{"compound": "YInSe2", "space_group": "R-3m", "system": "start: r²SCAN", "method": "G0W0 from r2SCAN", "smallest direct quasiparticle gap from G0W0 on top of r2SCAN [eV]": 2.76, "difference between the direct and fundamental band gaps (G0W0 from r2SCAN) [eV]": 1.02}